Crystal; Space group; Theory; Result
cubic Ca4SiIBr3; P-43m; LDA; cell volume (Z = 1) 314.3 Å³
monoclinic ZrO2; P21/c; PBEsol; "cell volume 139.5 Å³; number of formula units Z 4"